Simulation summary

Sc2MgRh3 (P4/mmm) / r²SCAN / energy above hull: 13 meV/atom / cohesive energy: 5.27 eV/atom / states at Fermi level: 0.31 per eV per atom / unenhanced Sommerfeld coefficient: 4.32 mJ/(mol K²) / density: 7.35 g/cm³
Co3NiSi8 (Pm-3m) / r²SCAN, harmonic / vibrational entropy at 298 K by r2SCAN: 235 J/(mol K) / highest phonon at Γ without the LO shift by r2SCAN: 412 cm⁻¹ / most imaginary phonon (negative, or 0 if there is none) by r2SCAN: 0 cm⁻¹ / lowest optical phonon at Γ (negative if imaginary) by r2SCAN: 197 cm⁻¹ / mean phonon frequency by r2SCAN: 298 cm⁻¹ / zero-point energy by r2SCAN: 55.4 meV per atom
NbIr3 (P63/mmc) / PBEsol+DMFT / electronic heat capacity coefficient γ: 3.308 mJ/(mol K²)
Sr4RhTaO8 (Cmmm) / r²SCAN / isochoric heat capacity (50 K): 62 J/(mol K) / isochoric heat capacity (100 K): 148 J/(mol K) / isochoric heat capacity (200 K): 242 J/(mol K) / isochoric heat capacity (298 K): 286 J/(mol K) / isochoric heat capacity (600 K): 329 J/(mol K) / isochoric heat capacity (1000 K): 342 J/(mol K)